First-principles data

| crystal | symmetry | case | theory | thermoelectric power at 600 K and a carrier density of 1e+18 cm⁻³ [uV/K] | thermoelectric power at 600 K and a carrier density of 1e+19 cm⁻³ [uV/K] | thermoelectric power at 600 K and a carrier density of 1e+20 cm⁻³ [uV/K] | thermoelectric power at 600 K and a carrier density of 1e+21 cm⁻³ [uV/K] |
|---|---|---|---|---|---|---|---|
| Zn₃In₂F₈ | C2/m | valence-band holes | r2SCAN+SOC | 683 | 485 | 288 | 106 |